{"formula": "cubic ordered Mg0.25Hg0.75Te", "sg": "P-43m", "case": "Al at the Mg position", "xc": "r2SCAN+rVV10 with HSE06 band edges", "transition level above valence band (+1/0) [eV]": 0.76, "transition level below conduction band (+1/0) [eV]": 0.00}
{"formula": "cubic TiTa3", "sg": "Fm-3m", "xc": "DFT (r2SCAN)", "magnetisation [T]": 0.19, "spin polarisation at Fermi level [%]": 3}
{"formula": "trigonal ZrPt2S3Se3", "sg": "P3m1", "xc": "DFT (r2SCAN)", "calculated band gap [eV]": 0.4}
{"formula": "rhombohedral Zr5FeAu2", "sg": "R-3m", "xc": "DFT (r2SCAN)", "formation energy [eV per atom]": -0.2}
{"formula": "CaAg(111) [Cmcm] grown on CaO(100) [Fm-3m]", "xc": "r2SCAN+rVV10", "shortest distance across [Å]": 2.36, "interface dipole [eV]": 1.79}
{"formula": "tetragonal Ba2CaSi4B2O14", "sg": "I-42m", "xc": "DFT (r2SCAN)", "energy above hull [meV/atom]": 0.0, "cohesive energy [eV/atom]": 6.47, "density [g/cm³]": 3.62}
{"formula": "rhombohedral SrLa2Ru", "sg": "R3m", "xc": "DFT (r2SCAN)", "interband ε2 (3 eV)": 12, "interband ε2 (5 eV)": 3.6}
{"formula": "cubic MgTiIrCu", "sg": "F-43m", "xc": "DFT (r2SCAN)", "states at the Fermi level [per eV per atom]": 0.56}
{"formula": "rhombohedral ordered YTe0.75S0.25", "sg": "R-3m", "xc": "r2SCAN+rVV10", "calculated band gap with spin-orbit coupling [eV]": 0.00}
{"formula": "monoclinic perovskite BiScO3", "case": "Bi 4f7/2 XPS peak", "xc": "hybrid DFT (HSE06)", "binding energy from the valence band top [eV]": 155.26}
{"formula": "Li3PO4(100) [Pnma]/AgCu2PS4(110) [Pmn2_1] stack", "xc": "r2SCAN+rVV10 with HSE06 band edges", "valence offset (film less substrate) [eV]": -1.94, "conduction offset (film less substrate) [eV]": 3.53}
{"formula": "Y3ScMg4", "sg": "P4/mmm", "xc": "DFT (r2SCAN)", "electrons per atom (filled shells, Y 4d)": 2.5, "band centre from the Fermi level (filled shells, Y 4d) [eV]": -1.09, "electrons per atom (filled shells, Sc 3d)": 2.0, "band centre from the Fermi level (filled shells, Sc 3d) [eV]": -0.87}
{"formula": "orthorhombic CuPd3O4", "sg": "Pmna", "xc": "r2SCAN+rVV10", "Debye mean of the sound speeds [km/s]": 2.41, "highest sound speed in any direction [km/s]": 6.97, "lowest sound speed in any direction [km/s]": 1.41, "acoustic impedance of a polycrystal [MRayl]": 42.8, "least lattice thermal conductivity at 300 K by Cahill's model [W/(m K)]": 0.93}
{"formula": "monoclinic Pd2Cu2AgAu2", "sg": "C2/m", "xc": "DFT (r2SCAN)", "plasma frequency [eV]": 5.87, "rms Fermi velocity [×10⁵ m/s]": 8.25, "resistivity times mean free path [×10⁻¹⁶ Ω m²]": 12.6, "lowest plasma frequency [eV]": 5.35, "highest plasma frequency [eV]": 6.78, "resistivity times mean free path along best axis [×10⁻¹⁶ Ω m²]": 10.1}
{"formula": "Tl2AgVSe4", "sg": "Fddd", "xc": "r2SCAN+rVV10", "energy above hull [meV/atom]": 0.0, "cohesive energy [eV/atom]": 3.51, "density [g/cm³]": 6.68, "formation energy with spin-orbit coupling [eV/atom]": -0.520}
{"formula": "PdAs2(111) [Pa-3]/BN(0001) [P6_3/mmc] interface", "xc": "r2SCAN+rVV10 with HSE06 band edges", "remark": "this method failed a lab check: a barrier's change between two metals on one substrate", "electron barrier [eV]": 2.29, "hole barrier [eV]": 3.23}